Simulation summary

magnesium mercury sulfide (MgHgS₂) (P3m1, trigonal) by r²SCAN -> cell volume 194.8 Å³, number of formula units Z 2, volume per atom 24.35 Å³
HgSnBi2 (I-42d) by r²SCAN+rVV10 -> cell volume (16 atoms) 605.9 Å³
antiperovskite Ba3SnO (Pm-3m) by r²SCAN -> cell volume (5 atoms) 163.4 Å³
potassium gallium germanide (KGaGe) (P6₃/mmc, hexagonal) by WC -> cell volume 166.8 Å³, number of formula units Z 2
galenobismutite (PbBi₂S₄) by r²SCAN0 (remark: it relaxed far from the starting structure) -> cell volume 723.8 Å³, number of formula units Z 4, volume per atom 25.85 Å³
cesium yttrium telluride (CsY₅Te₈) (C2/m, monoclinic) by r²SCAN+rVV10 -> cell volume 1025 Å³, number of formula units Z 2
Al₃BP₄ (Pmm2, orthorhombic) by GFN1-xTB (tight binding) -> cell volume (8 atoms) 151.8 Å³, volume per atom 18.98 Å³
Hf-Fe-Rh-Tl compound HfFeRhTl (F4̄3m, cubic) by r²SCAN-L -> cell volume 261.5 Å³, number of formula units Z 4
Co₄Sn₃Ge₃Te₆ (R3̄, rhombohedral) by r²SCAN -> cell volume (hexagonal axes, 96 atoms) 2146 Å³
scheelite-type CsTcO4 (I41/a) by LDA (remark: doubtful: it relaxed to a cell whose proportions differ from the given one's by over 8%) -> cell volume 448.6 Å³, number of formula units Z 4
Rh-Pt-Cu compound RhPt₅Cu₄ (P4/mmm, tetragonal) by HSE06 -> cell volume 137.6 Å³, number of formula units Z 1
B19 WIr by r²SCAN -> cell volume 59.50 Å³, number of formula units Z 2, volume per atom 14.88 Å³
InGa₂PAs₂ (Cm, monoclinic) by PET-OMAD-S (machine-learned potential) -> cell volume 281.8 Å³, number of formula units Z 2
titanium sulfide (Ti₂S₃) (Cc, monoclinic) by r²SCAN -> cell volume (40 atoms) 701.2 Å³
Ta-Mo compound Ta₃Mo (P4/mmm, tetragonal) by r²SCAN -> cell volume (Z = 1) 69.27 Å³
potassium chromium fluoride (KCrF₃) (I4/mcm, tetragonal) by r²SCAN+U -> cell volume 293.4 Å³, number of atoms in the cell 20